With r²SCAN, we obtain for Y3PtGa3Si2 in P-62m, no. 189 a states at Fermi level with spin-orbit coupling of 0.42 per eV per atom.